DFT results

Within r2SCAN, Mg3RhCu2 (P-3m1) is found to have a modulus of elasticity in shear of 35.7 GPa, an elastic modulus of 94.9 GPa, a Poisson's ratio σ of 0.33, a ρ of 5.59 g/cm^3, a hydrostatic bulk modulus of 91.7 GPa and a universal elastic anisotropy index of 4.5.
Within r2SCAN, Tb2Fe12As7 (P-6) is found to have a modulus of elasticity in shear of 41 GPa and an elastic modulus of 110 GPa.
Within r2SCAN, Sr6Y2Ga4O15 (C2) is found to have a modulus of elasticity in shear of 48.6 GPa, an elastic modulus of 124 GPa, a Poisson's ratio σ of 0.28, a ρ of 5.05 g/cm^3, a hydrostatic bulk modulus of 92.0 GPa and a universal elastic anisotropy index of 0.24.
Na5TaO5 (C2/c) was studied in r2SCAN, where its modulus of elasticity in shear equals 31.9 GPa, its elastic modulus equals 81.6 GPa, its Poisson's ratio σ equals 0.28, its ρ equals 4.09 g/cm^3, its hydrostatic bulk modulus equals 61.0 GPa and its universal elastic anisotropy index equals 1.1.
Within r2SCAN+rVV10, L11 PtCu (R-3m) is found to have a modulus of elasticity in shear of 86 GPa and an elastic modulus of 229 GPa.
Within r2SCAN+rVV10, Tl4HgI6 (P4/mnc) is found to have a modulus of elasticity in shear of 10.3 GPa, an elastic modulus of 26.3 GPa, a Poisson's ratio σ of 0.28, a ρ of 7.32 g/cm^3, a hydrostatic bulk modulus of 19.8 GPa and a universal elastic anisotropy index of 0.34.
Within r2SCAN+U, Fe3InGaO6 (P1) is found to have a modulus of elasticity in shear of 30 GPa and an elastic modulus of 84 GPa.
CrTi2Te6 (P-3m1) was studied in r2SCAN+rVV10, where its modulus of elasticity in shear equals 19.7 GPa, its elastic modulus equals 49.8 GPa, its Poisson's ratio σ equals 0.26, its ρ equals 6.28 g/cm^3, its hydrostatic bulk modulus equals 33.4 GPa and its universal elastic anisotropy index equals 1.1.